crystal  symmetry  system  functional  remark  result
ScCu5  #216  -  DFT (PBEsol)  -  bulk modulus 140 GPa
Ba6Rh2Pd  #162  -  DFT (r2SCAN)  -  mean Bader basin volume (Ba) 39.7 Å³; mean Bader basin volume (Rh) 43.3 Å³; mean Bader basin volume (Pd) 48.5 Å³
Zn3MnS4  P-43m  -  DFT (r2SCAN)  -  distance to the next valence band of its spin 0.00 eV
Fr2NaTbBr6  Fm-3m  -  r²SCAN+rVV10  4f levels left out  energy above hull 0.0 meV/atom; density 5.13 g/cm³; formation energy with spin-orbit coupling -2.082 eV/atom
La3Sb5O12  I-43m  121Sb Mössbauer spectrum  DFT (r2SCAN)  -  mean isomer shift against InSb -2.92 mm/s
LaRu2Ga2  #139  -  DFT (r2SCAN)  -  states at the Fermi level 0.96 per eV per atom
RbPH2  #15  -  DFT (r2SCAN)  -  calculated band gap 2.48 eV
Zr2CuZn3  #194  -  DFT (r2SCAN)  -  volume 16.2 Å³/atom
C2H7Cl2MnNO2  #15  -  r²SCAN+U+rVV10  -  mean field temperature 27 K; Curie Weiss temperature -28 K; magnon bandwidth 2.7 meV; fastest magnon speed 1.4 km/s
Li2CoRh2O6  C2/m  -  r²SCAN+U  -  nearest neighbours (Co–O) 1.90 Å; nearest neighbours (Rh–O) 2.00 Å; nearest neighbours (Li–O) 2.07 Å
In(101)–rutile-type TiO2(101) interface  -  -  r²SCAN+rVV10  this method failed a lab check: a work of adhesion's change between two substrates  work of separation 0.63 J/m²; work of adhesion (at most twice the metal's surface energy) 0.63 J/m²; contact angle 77 degrees
Cs3P2Cl9  #164  -  r²SCAN+rVV10  -  electron mass (in the ab plane) 0.65 m_e; electron mass (along c) 0.57 m_e
I4/mmm Ba2ZrS4(101) on R-3m SnSb2Te4(0001)  -  -  r²SCAN+rVV10 with HSE06 band edges  -  valence offset (film less substrate) -0.79 eV; conduction offset (film less substrate) 0.35 eV
pyrite-type palladium diantimonide  -  -  r²SCAN + spin-orbit coupling  The undoped crystal's own electrons and holes change the coefficient by 10 μV/K or more up to 10²¹ per cm³ at 300 K, up to 10²¹ at 600 K and up to 10²¹ at 900 K, and the second set's often at heavier doping and lower temperature too. Those values hang on the overlap, and on giving electrons and holes the same relaxation time. HSE06 gives these bands no gap  undoped Seebeck coefficient (300 K) 21 μV/K; undoped Seebeck coefficient (600 K) 28 μV/K; undoped Seebeck coefficient (900 K) 25 μV/K
InSn2GeTe4  #10  -  r²SCAN+rVV10  -  field gradient Vzz (In) 0.68 ×10²¹ V/m²; field gradient's asymmetry (In) 0.73; quadrupole coupling size (In) 12.7 MHz; highest NQR line (In) 2.01 MHz; field gradient Vzz (Ge) 0.29 ×10²¹ V/m²; field gradient's asymmetry (Ge) 0.77
Pd7Au  #225  -  DFT (r2SCAN)  -  plasma frequency 6.13 eV; rms Fermi velocity 4.21 ×10⁵ m/s; resistivity times mean free path 6.94 ×10⁻¹⁶ Ω m²; spin polarisation of current -5 %
Mg9In2Bi  #123  -  DFT (r2SCAN)  -  mean Bader basin volume (Mg) 11.6 Å³; mean Bader basin volume (In) 57.7 Å³; mean Bader basin volume (Bi) 53.9 Å³
K2RuTaO6  #225  -  DFT (r2SCAN)  -  density 6.21 g/cm³; cohesive energy 5.46 eV/atom
RbMn(PO4)2  #2  -  r²SCAN+U  -  electrons per atom (filled shells, Rb 4p) 6.0; band centre from the valence band top (filled shells, Rb 4p) -7.78 eV; electrons per atom (filled shells, Mn 3d) 4.7; band centre from the valence band top (filled shells, Mn 3d) -4.35 eV; electrons per atom (filled shells, P 3p) 1.0; band centre from the valence band top (filled shells, P 3p) -4.93 eV
La4Nb6O19  #197  double counting: following, bands: pbesol, kelvin: 600  PBEsol+DMFT at 600 K  -  magnetic ions' share of the states at the poorer edge of the gap by DMFT, taken as 0 if there is no gap or a wide band sets it 0.00 %
Y3Fe4Al2  #2  -  DFT (r2SCAN)  -  shear modulus 53.2 GPa; Young's modulus 131 GPa
Rb2VCl3F  #71  ε_[001] = +1.6%, uniaxial  DFT (LDA)  not the ground state  net magnetic moment 0.43 μB/atom
ottemannite tin sesquisulfide  #62  Cl-for-S substitution, 4c site (0.28, 0.25, 0.71), most favorable growth conditions for this defect  r²SCAN+rVV10 with HSE06 band edges  further charges may be stable  formation energy with Fermi level in mid gap 0.45 eV
ordered Au3In0.5Al0.5  #12  -  DFT (r2SCAN)  -  states at the Fermi level 0.32 per eV per atom